With r2SCAN meta-GGA, we obtain for Ir2 Si3 (space group No. 194) a permittivity at 633 nm (ε1) of -0.38 and a permittivity at 633 nm (ε2) of 12.

Calculations on Al5 Pd2 Sr1 (space group No. 71) with r2SCAN meta-GGA yield a permittivity at 633 nm (ε1) of -3.6 and a permittivity at 633 nm (ε2) of 17.

With r2SCAN meta-GGA, we obtain for Ag5 Al5 Ba2 (space group No. 38) a permittivity at 633 nm (ε1) of -2.9 and a permittivity at 633 nm (ε2) of 24.

Calculations on Ba3Pd4Au4 (space group I-43m) with r2SCAN meta-GGA yield a permittivity at 633 nm (ε1) of -3.0 and a permittivity at 633 nm (ε2) of 18.

Calculations on Ni2 Ru1 Zn1 (space group No. 123) with r2SCAN meta-GGA yield a permittivity at 633 nm (ε1) of -9.0 and a permittivity at 633 nm (ε2) of 33.

With r2SCAN meta-GGA, we obtain for CaMg4Pd15 (space group P4/mmm) a permittivity at 633 nm (ε1) of -3.9 and a permittivity at 633 nm (ε2) of 16.

Calculations on Ag4 Ca1 Mg1 (space group No. 216) with r2SCAN meta-GGA yield a permittivity at 633 nm (ε1) of -15 and a permittivity at 633 nm (ε2) of 7.2.

With r2SCAN meta-GGA, we obtain for 6R-CaSi₂ (space group No. 166) a permittivity at 633 nm (ε1) of 15 and a permittivity at 633 nm (ε2) of 10.